Task: estimate the PET-MAD-S 1.6 (machine-learned potential) result for strontium tin fluoride (SrSnF6) in R-3.
Answer: conventional cell volume (hexagonal axes) 315.7 Å³ and number of atoms in the cell 24

Q: What does DFT (r2SCAN) give for magnesium cadmium zinc telluride (MgCd2ZnTe4) in R3m?
A: The conventional cell volume (hexagonal axes) is 796.6 Å³ and the number of formula units Z is 3.

Task: estimate the B3LYP result for α-alane (aluminium hydride).
Answer: conventional cell volume (hexagonal axes) 219.4 Å³ and number of formula units Z 6

Task: estimate the HISS result for the Hf-Al compound Hf2Al in Amm2.
Answer: conventional cell volume 245.0 Å³ and number of formula units Z 4

Q: What does SevenNet-l3i5 (machine-learned potential) give for In2CN2O2 in P-3m1?
A: The conventional cell volume (Z = 1) is 91.20 Å³.

Task: estimate the DFT (r2SCAN) result for vanadium titanium molybdenum oxide (V2TiMoO8) in Cmm2.
Answer: conventional cell volume 248.7 Å³ and number of atoms in the cell 24

Task: estimate the optB86b-vdW result for the Ti-Ag-Ga compound TiAgGa2 in P4/mmm.
Answer: conventional cell volume 63.54 Å³ and number of atoms in the cell 4

Task: estimate the DFT (r2SCAN) result for Al2PSb in R3m.
Answer: conventional cell volume (hexagonal axes, 24 atoms) 594.3 Å³

Q: What does DFT (r2SCAN) give for cobalt palladium antimonide (Co3PdSb8) in P2/m?
A: The conventional cell volume is 252.5 Å³ and the number of formula units Z is 1.

Task: estimate the HSE06+D3 result for Pb2GeClF5 in Cm.
Answer: conventional cell volume 302.4 Å³ and number of atoms in the cell 18

Q: What does DFT (r2SCAN) give for CdI2-type hafnium diselenide?
A: The conventional cell volume is 79.35 Å³, the number of formula units Z is 1 and the volume per atom is 26.45 Å³.

Q: What does DFT (r2SCAN) give for manganese aluminum boride (Mn4Al3B2) in Cmmm?
A: The conventional cell volume is 209.2 Å³, the number of formula units Z is 2 and the volume per atom is 11.62 Å³.